Calculated properties

Within PET-OMAD-S (machine-learned potential), Mg2Hg4Se5Te in P3m1 is found to have a unit cell volume of 347.0 Å³, a number of formula units Z of 1 and a volume per atom of 28.91 Å³.

Within DFT (r2SCAN), CuMnTiS4 in Imma is found to have a unit cell volume of 497.3 Å³ and a number of atoms in the cell of 28.

Within DFT (r2SCAN), CaCu4P2 in P2/m is found to have a volume of the conventional unit cell of 100.0 Å³ and a number of formula units Z of 1.

carbon ditelluride (CTe2) in Pa-3 was studied in SCAN+rVV10, where its unit cell volume (12 atoms) equals 419.0 Å³ and its volume per atom equals 34.92 Å³.

PrLuO3 perovskite was studied in DFT (r2SCAN), where its volume of the conventional unit cell (20 atoms) equals 290.0 Å³.

HfCrB2 in Amm2 was studied in DFT (r2SCAN), where its cell volume equals 83.92 Å³ and its number of formula units Z equals 2.

Within DFT-PBEsol, Zn2SeTe in P3m1 is found to have a volume of the unit cell of 100.6 Å³ and a number of formula units Z of 1.

Co2Pt5Pd3Si5 in R3m was studied in PET-OMat-S (machine-learned potential), where its volume of the conventional unit cell (hexagonal axes, Z = 3) equals 708.6 Å³ and its volume per atom equals 15.75 Å³.

Within PET-OMat-S (machine-learned potential), L10 CoPt is found to have a unit cell volume of 26.89 Å³ and a number of atoms in the cell of 2.

Within hybrid DFT (HSE06), Ti3V2C5 in C2/m is found to have a cell volume of 187.9 Å³ and a number of atoms in the cell of 20.

Sc2CuSn in F-43m was studied in DFT (r2SCAN), where its cell volume equals 318.5 Å³ and its number of formula units Z equals 4.

ordered Mg0.5Zn0.5O in R3m was studied in rigid-ion Morse (force field), where its unit-cell volume (hexagonal axes, 12 atoms) equals 142.6 Å³ and its volume per atom equals 11.88 Å³.